DFT results

compound, space group, method, interband ε2 at 0.5 eV, interband ε2 at 0.75 eV, interband ε2 at 1 eV, interband ε2 at 1.25 eV, interband ε2 at 1.5 eV, interband ε2 at 2 eV
AlSc6Te2, P-62m, DFT (r2SCAN), 49, 27, 17, 21, 21, 15
Ag9Al4Mg2, P-3m1, DFT (r2SCAN), 41, 19, 15, 14, 15, 17